Simulation summary

formula & symmetry & system & functional & remark & result & measured \\
\hline
tetragonal titanium nickel antimonide Ti3Ni4Sb4 & I-42m, No. 121 & - & r²SCAN & - & F_vib(50 K) 36 meV/atom; F_vib(100 K) 34 meV/atom; F_vib(200 K) 18 meV/atom; F_vib(298 K) -7 meV/atom; F_vib(600 K) -127 meV/atom; F_vib(1000 K) -346 meV/atom & - \\
PtAuSb & C2/m & - & r²SCAN & - & R(450 nm) 60 %; R(550 nm) 66 %; R(633 nm) 68 %; R(650 nm) 68 % & - \\
monoclinic potassium strontium protactinium oxide K3Sr2PaO6 & C2/m, No. 12 & - & r²SCAN & - & main component V_zz of the EFG tensor at Sr 8.08 ×10²¹ V/m²; EFG asymmetry parameter η at the Sr site 0.02; absolute value of eQV_zz/h at the strontium nucleus 59.6 MHz; highest Sr NQR frequency 9.93 MHz; main component V_zz of the EFG tensor at Pa 26.2 ×10²¹ V/m²; EFG asymmetry parameter η at the Pa site 0.05 & - \\
monoclinic cesium neodymium holmium oxide Cs3Nd2HoO6 & C2/m, No. 12 & - & r2SCAN shifted to the HSE06 gap & 4f levels left out & lowest photon energy with direct absorption coefficient α_dir ≥ 1 μm⁻¹ 4.06 eV; computed E_onset − E_g 0.11 eV; lowest photon energy with direct absorption coefficient α_dir ≥ 10 μm⁻¹ 5.56 eV; 589 nm absorption coefficient due to k-conserving transitions 0.00 per μm; theoretical maximum power conversion efficiency of a 0.5 μm thick solar cell from direct absorption 0.0 % & - \\
tetragonal Tm-Cu-Al compound TmCu4Al8 & I4/mmm, No. 139 & - & r²SCAN & - & C11 212 GPa; C12 71.9 GPa; C13 61.9 GPa; C33 223 GPa; C44 67.2 GPa; C66 82.6 GPa & - \\
MnGe & P63/mmc & - & r²SCAN & - & net magnetization 1.53 μ_B/atom & MnGe (B20, P213): saturation moment per atom 0.95 μB (in a saturating field, 5 K, approximate; field-induced technical saturation above about 13 T, helimagnet, magnetization curves) \\
tetragonal Cr-Mn compound Cr4Mn5 & I4/mmm, No. 139 & - & r²SCAN & elastically unstable & C11 88.4 GPa; C12 116 GPa; C13 45.4 GPa; C33 194 GPa; C44 85.5 GPa; C66 92.5 GPa & - \\
SiS2 & P21/c & - & r2SCAN+rVV10 shifted to the HSE06 gap & - & long-wavelength limit of the optical refractive index n_∞ 2.17; ε_inf 4.73; real part of the complex refractive index at 589 nm 2.24; zero-frequency electronic birefringence Δn(0) 0.128; Δn at 589 nm 0.147; Abbe number 24 & - \\
monoclinic calcium chromium tantalum oxide Ca2CrTaO6 & P2_1/c, No. 14 & at 300 K & r2SCAN+U & - & phononic part of the thermal conductivity 6.9 W m-1 K-1; monoisotopic lattice thermal conductivity 7.0 W m-1 K-1; lattice thermal conductivity at a grain size of 100 nm 4.5 W m-1 K-1; lattice thermal diffusivity (D_lat) 2.5 mm²/s; C_V per unit volume 2.79 MJ/(m³ K); heat-capacity-weighted anharmonic phonon linewidth as a percentage of frequency 1.6 & - \\
rhombohedral PbMnC2O6 & R-3m, No. 166 & - & PBEsol+DMFT & - & largest screened d-shell local moment in the paramagnetic phase 4.822 Bohr magnetons; largest instantaneous d-shell magnetic moment 4.840 Bohr magnetons & - \\
orthorhombic Mg2GeTe4 & Pnma, No. 62 & - & r2SCAN+SOC & - & E_g (r2SCAN+SOC) 0.53 eV & - \\
monoclinic sodium magnesium hafnium oxide Na2MgHfO4 & P2/m, No. 10 & - & r²SCAN & - & conduction-band effective mass 1.20 m0 & - \\
orthorhombic Ba-Ca-Ag-Sn compound BaCaAg2Sn2 & Imm2, No. 44 & -2.25% biaxial strain in the (100) plane & r²SCAN & - & wavenumber of the lowest-lying optical phonon at the Brillouin zone centre (negative if imaginary) 52.34 cm-1 & - \\
orthorhombic Ca3Sb2F & Pnma, No. 62 & - & r2SCAN+rVV10 & - & computed electronic band gap E_g with SOC included 0.00 eV & - \\
monoclinic Ag3Br3Cl2 & Cm, No. 8 & - & r2SCAN+rVV10 & - & formation enthalpy -0.43 eV per atom & - \\
amorphous Sb–Se–S (28 at.% Sb, 52 at.% Se and 20 at.% S) & - & - & r2SCAN+rVV10 & a learned potential made the glass & harmonic c_V at 100 K 0.219 kJ/(kg K); harmonic c_V at 150 K 0.257 kJ/(kg K); harmonic c_V at 200 K 0.275 kJ/(kg K); harmonic c_V at 250 K 0.285 kJ/(kg K); harmonic c_V at 300 K 0.291 kJ/(kg K); harmonic c_V at 400 K 0.297 kJ/(kg K) & - \\
triclinic C15H14N2OSe & P-1, No. 2 & - & r2SCAN+rVV10 & - & electron effective mass at 20° from the c axis 3.2 m0; electron mass in a direction 24° away from the perpendicular to the b–c plane 7.3 m0; electron effective mass at 6° from the normal to the ac plane 10 m0 & - \\
Rb3MnH5 & I4/mcm & - & r²SCAN & - & effective mass of holes in the a–b plane 1.7 m0; hole effective mass along the c axis 1.4 m0 & - \\
hexagonal Ca-Au-Al-Sn compound Ca3AuAl3Sn2 & P-62m, No. 189 & - & r²SCAN & - & Au 5d orbital occupancy per atom 9.6; DOS-weighted average of E − E_F over occupied Au 5d states -5.54 eV; Al 3p orbital occupancy per atom 2.5; DOS-weighted average of E − E_F over occupied Al 3p states -3.34 eV; Sn 5s orbital occupancy per atom 1.5; DOS-weighted average of E − E_F over occupied Sn 5s states -7.66 eV & - \\
YIr2(100) [Fd-3m]/Si(100) [Fd-3m] stack & - & - & r2SCAN+rVV10 with HSE06 band edges & this method failed a lab check: a barrier's change between two metals on one substrate & n-type barrier height 0.70 eV; p-type barrier height 0.41 eV & - \\
TiS on Ge(110) & - & - & r2SCAN with HSE06 band edges & this method failed its lab check & n-type barrier height 0.47 eV; p-type barrier height 0.19 eV & - \\
hexagonal Ce-Cu-Ga compound Ce2CuGa3 & P6/mmm, No. 191 & - & r²SCAN & - & maximum atomic magnetic moment μ_max 0.95 Bohr magnetons; saturation magnetisation μ_0M_s 0.00 T; absolute DOS spin polarization at E_F 14 %; energy of the lowest non-ferromagnetic order relative to the ferromagnetic state -32 meV per magnetic atom & - \\
monoclinic cerium neptunium tantalum nitride Ce2NpTaN6 & P2_1/c, No. 14 & - & r²SCAN & - & formation enthalpy -1.52 eV per atom & - \\
MnCo7 & Fm-3m & - & r²SCAN & - & formation enthalpy 0.00 eV per atom & - \\